First-principles data

[r2SCAN+rVV10] monoclinic Pd₂GeO₆ (C2/m, #12): stiffness coefficient c46 = 61.0 GPa
[r2SCAN] rhombohedral K₂SnSi₃O₉ (R3, #146): stiffness coefficient c15 = -3.6 GPa
[r2SCAN] monoclinic K₃Bi₂(PO₄)₃ (C2/c, #15): stiffness coefficient c44 = 27.5 GPa, stiffness coefficient c55 = 48.3 GPa, stiffness coefficient c66 = 24.7 GPa, stiffness coefficient c15 = 23.6 GPa, stiffness coefficient c25 = 12.2 GPa, stiffness coefficient c35 = 8.2 GPa
[r2SCAN+rVV10 and r2SCAN] NH4NaPO3F·H2O (Pc): stiffness coefficient c11 = 55.3 GPa, stiffness coefficient c12 = 27.5 GPa, stiffness coefficient c13 = 26.1 GPa, stiffness coefficient c22 = 54.5 GPa, stiffness coefficient c23 = 20.5 GPa, stiffness coefficient c33 = 68.6 GPa
[r2SCAN+rVV10] tetragonal NiGaTe₂ (I-42d, #122): stiffness coefficient c11 = 71.9 GPa, stiffness coefficient c12 = 51.0 GPa, stiffness coefficient c13 = 48.6 GPa, stiffness coefficient c33 = 79.8 GPa, stiffness coefficient c44 = 20.3 GPa, stiffness coefficient c66 = 29.8 GPa
[r2SCAN] Sc3PtN (Pnma): stiffness coefficient c11 = 192 GPa, stiffness coefficient c12 = 118 GPa, stiffness coefficient c13 = 76.2 GPa, stiffness coefficient c22 = 184 GPa, stiffness coefficient c23 = 120 GPa, stiffness coefficient c33 = 226 GPa
[r2SCAN] tetragonal Ba₂LaIrO₆ (P4₂/m, #84): stiffness coefficient c11 = 186 GPa, stiffness coefficient c12 = 115 GPa, stiffness coefficient c13 = 79.5 GPa, stiffness coefficient c33 = 272 GPa, stiffness coefficient c44 = 16.7 GPa, stiffness coefficient c66 = 92.5 GPa
[r2SCAN] pirquitasite (silver zinc tin sulfide) (I-4, #82): stiffness coefficient c11 = 77.5 GPa, stiffness coefficient c12 = 55.9 GPa, stiffness coefficient c13 = 54.7 GPa, stiffness coefficient c33 = 71.7 GPa, stiffness coefficient c44 = 21.7 GPa, stiffness coefficient c66 = 27.4 GPa
[r2SCAN] orthorhombic FeCo₂B (Pnma, #62): stiffness coefficient c44 = 86.1 GPa, stiffness coefficient c55 = 128 GPa, stiffness coefficient c66 = 173 GPa
[r2SCAN] tetragonal HfPdGa₅ (P4/mmm, #123): stiffness coefficient c11 = 163 GPa, stiffness coefficient c12 = 62.0 GPa, stiffness coefficient c13 = 87.5 GPa, stiffness coefficient c33 = 175 GPa, stiffness coefficient c44 = 33.4 GPa, stiffness coefficient c66 = 24.9 GPa
[r2SCAN] rhombohedral KSr₃RhO₆ (R-3c, #167): stiffness coefficient c11 = 152 GPa, stiffness coefficient c12 = 65.6 GPa, stiffness coefficient c13 = 47.5 GPa, stiffness coefficient c33 = 150 GPa, stiffness coefficient c44 = 47.8 GPa, stiffness coefficient c14 = -3.1 GPa
[r2SCAN] Ni2PtGe (I4/mcm): stiffness coefficient c11 = 319 GPa, stiffness coefficient c12 = 155 GPa, stiffness coefficient c13 = 168 GPa, stiffness coefficient c33 = 264 GPa, stiffness coefficient c44 = 98.5 GPa, stiffness coefficient c66 = 42.4 GPa
[r2SCAN] cubic hafnium oxysulfide (P2₁3, #198): stiffness coefficient c11 = 236 GPa, stiffness coefficient c12 = 109 GPa, stiffness coefficient c44 = 65.9 GPa
[r2SCAN] triclinic La₃Y₅O₁₂ (P1, #1): stiffness coefficient c11 = 208 GPa, stiffness coefficient c12 = 96.3 GPa, stiffness coefficient c13 = 95.8 GPa, stiffness coefficient c22 = 207 GPa, stiffness coefficient c23 = 98.6 GPa, stiffness coefficient c33 = 212 GPa
[r2SCAN] monoclinic Ca₂LaRuO₆ (Pc, #7): stiffness coefficient c44 = 67.5 GPa, stiffness coefficient c55 = 54.3 GPa, stiffness coefficient c66 = 75.5 GPa, stiffness coefficient c15 = -2.3 GPa, stiffness coefficient c25 = 14.7 GPa, stiffness coefficient c35 = -14.2 GPa
[r2SCAN] rhombohedral Zr₂Al₄C₅ (R-3m, #166): stiffness coefficient c11 = 388 GPa, stiffness coefficient c12 = 124 GPa, stiffness coefficient c13 = 80.6 GPa, stiffness coefficient c33 = 395 GPa, stiffness coefficient c44 = 132 GPa, stiffness coefficient c14 = 7.1 GPa
[r2SCAN] Zn3Ti2O7 (Cmc21): stiffness coefficient c44 = 61.4 GPa, stiffness coefficient c55 = 72.4 GPa, stiffness coefficient c66 = 87.3 GPa
[r2SCAN] orthorhombic YSc₂N₃ (Immm, #71): stiffness coefficient c11 = 398 GPa, stiffness coefficient c12 = 101 GPa, stiffness coefficient c13 = 83.3 GPa, stiffness coefficient c22 = 373 GPa, stiffness coefficient c23 = 104 GPa, stiffness coefficient c33 = 399 GPa
[r2SCAN] tetragonal CoCu₂Al₇ (P4/mnc, #128): stiffness coefficient c11 = 232 GPa, stiffness coefficient c12 = 65.1 GPa, stiffness coefficient c13 = 77.1 GPa, stiffness coefficient c33 = 214 GPa, stiffness coefficient c44 = 80.3 GPa, stiffness coefficient c66 = 57.8 GPa
[r2SCAN] rhombohedral Ta₂V₃Cr (R-3m, #166): stiffness coefficient c11 = 330 GPa, stiffness coefficient c12 = 157 GPa, stiffness coefficient c13 = 177 GPa, stiffness coefficient c33 = 341 GPa, stiffness coefficient c44 = 89.9 GPa, stiffness coefficient c14 = 7.4 GPa
[r2SCAN] monoclinic AgBiO₂ (C2/m, #12): stiffness coefficient c44 = 10.5 GPa, stiffness coefficient c55 = 13.3 GPa, stiffness coefficient c66 = 5.1 GPa, stiffness coefficient c15 = 10.7 GPa, stiffness coefficient c25 = 5.0 GPa, stiffness coefficient c35 = -1.7 GPa
[r2SCAN] Hf2TaC2 (C2/c): stiffness coefficient c11 = 434 GPa, stiffness coefficient c12 = 99.7 GPa, stiffness coefficient c13 = 135 GPa, stiffness coefficient c22 = 336 GPa, stiffness coefficient c23 = 103 GPa, stiffness coefficient c33 = 418 GPa
[r2SCAN] orthorhombic Rh₈SnSb₂ (Immm, #71): stiffness coefficient c11 = 266 GPa, stiffness coefficient c12 = 175 GPa, stiffness coefficient c13 = 146 GPa, stiffness coefficient c22 = 248 GPa, stiffness coefficient c23 = 173 GPa, stiffness coefficient c33 = 272 GPa
[r2SCAN] rhombohedral Fe₂Co₄AlSi (R-3m, #166): stiffness coefficient c11 = 410 GPa, stiffness coefficient c12 = 138 GPa, stiffness coefficient c13 = 110 GPa, stiffness coefficient c33 = 440 GPa, stiffness coefficient c44 = 109 GPa, stiffness coefficient c14 = -36.6 GPa
[r2SCAN] cubic CaMgZn₄ (F-43m, #216): stiffness coefficient c11 = 70.6 GPa, stiffness coefficient c12 = 56.8 GPa, stiffness coefficient c44 = 43.2 GPa
[r2SCAN+rVV10] monoclinic C₆H₁₆Cl₂N₂Pd (Cc, #9): stiffness coefficient c44 = 8.2 GPa, stiffness coefficient c55 = 10.3 GPa, stiffness coefficient c66 = 6.2 GPa, stiffness coefficient c15 = 0.3 GPa, stiffness coefficient c25 = -4.3 GPa, stiffness coefficient c35 = 0.1 GPa
[r2SCAN] tetragonal HfPt₅P (P4/mmm, #123): stiffness coefficient c11 = 304 GPa, stiffness coefficient c12 = 217 GPa, stiffness coefficient c13 = 179 GPa, stiffness coefficient c33 = 349 GPa, stiffness coefficient c44 = 54.4 GPa, stiffness coefficient c66 = 101 GPa
[r2SCAN] MgV2O6 (C2/c): stiffness coefficient c44 = 28.8 GPa, stiffness coefficient c55 = 34.5 GPa, stiffness coefficient c66 = 46.1 GPa, stiffness coefficient c15 = 0.0 GPa, stiffness coefficient c25 = -6.7 GPa, stiffness coefficient c35 = -0.9 GPa
[r2SCAN] Pd4In (C2/m) (remark: elastically unstable): stiffness coefficient c44 = 21.3 GPa, stiffness coefficient c55 = 41.4 GPa, stiffness coefficient c66 = 42.5 GPa, stiffness coefficient c15 = 20.0 GPa, stiffness coefficient c25 = -44.8 GPa, stiffness coefficient c35 = 8.3 GPa
[r2SCAN+rVV10] monoclinic La₆Si₂Te₃S (C2/m, #12): stiffness coefficient c46 = -10.4 GPa
[r2SCAN+rVV10] triclinic C₁₇H₁₄CoN₂O₄ (P-1, #2): stiffness coefficient c24 = -2.3 GPa, stiffness coefficient c25 = 0.2 GPa, stiffness coefficient c26 = -0.5 GPa, stiffness coefficient c34 = -3.7 GPa, stiffness coefficient c35 = 0.3 GPa, stiffness coefficient c36 = -1.5 GPa
[r2SCAN+rVV10] tetragonal Ba₈AuAs₅ (I-4, #82): stiffness coefficient c11 = 68.3 GPa, stiffness coefficient c12 = 14.5 GPa, stiffness coefficient c13 = 15.2 GPa, stiffness coefficient c33 = 68.5 GPa, stiffness coefficient c44 = 16.2 GPa, stiffness coefficient c66 = 14.6 GPa